Simulation summary

1. Sr8Bi5As [I-4]: r2SCAN+rVV10 net moment 0.00 μB/atom
2. SrPmCdF7 [P-1]: r2SCAN+rVV10 (remark: 4f moments left out) net moment 0.00 μB/atom
3. PbCuF4 [C2/m], (0 1 0) facet, 8.6 Å slab: DFT-HSE06 net moment 0.17 μB/atom
4. Li2MnCr(PO4)2 [P21/m]: r2SCAN+U net moment 0.00 μB/atom
5. Ba3SrCu2Se4 [P21]: DFT-r2SCAN net moment 0.00 μB/atom
6. AcHfIrO6 [P312]: DFT-r2SCAN net moment 0.00 μB/atom
7. pyrochlore Dy2Ti2O7: DFT-r2SCAN (remark: 4f moments left out) net moment 0.00 μB/atom
8. ScZrAu2 [P4/mmm]: DFT-r2SCAN net moment 0.00 μB/atom